Mo2Al3 [I4/mmm], under biaxial strain of -1.2% in the (001) plane
functional: HISS
density of states within about 0.2 eV of the Fermi level: 0.270 states/eV per atom
energy relative to the unstrained cell: 4.509 meV/atom
mean in-plane stress, positive in tension: -4.176 GPa